First-principles data

compound; symmetry; theory; remark; result
GaGeAsSe; #156; r²SCAN and r²SCAN+rVV10; signs depend on the cell's orientation; "electrons' part of the Pockels coefficient (r33) -1.67 pm/V; electrons' part of the Pockels coefficient (r51) -1.21 pm/V; electrons' part of the Pockels coefficient (r13) -0.91 pm/V; electrons' part of the Pockels coefficient (r22) -0.69 pm/V"
Cd₃BeO₄; #31; r2SCAN; signs depend on the cell's orientation; "electrons' part of the Pockels coefficient (r33) -4.07 pm/V; electrons' part of the Pockels coefficient (r13) 2.96 pm/V; electrons' part of the Pockels coefficient (r51) 2.97 pm/V; electrons' part of the Pockels coefficient (r42) 2.36 pm/V; electrons' part of the Pockels coefficient (r23) 2.37 pm/V"
Te₂SO₇; #31; r²SCAN and r²SCAN+rVV10; signs depend on the cell's orientation; "electrons' part of the Pockels coefficient (r33) -2.14 pm/V; electrons' part of the Pockels coefficient (r23) -1.21 pm/V; electrons' part of the Pockels coefficient (r13) 0.37 pm/V; electrons' part of the Pockels coefficient (r42) -1.16 pm/V; electrons' part of the Pockels coefficient (r51) 0.38 pm/V"